At the rVV10 level, CaN2Cl2 (C2/m) shows a conventional cell volume (Z = 2) of 252.6 Å³.

According to r2SCAN, GaInPAs (I-4m2) has a cell volume V of 775.7 Å³ and a number of formula units Z of 8.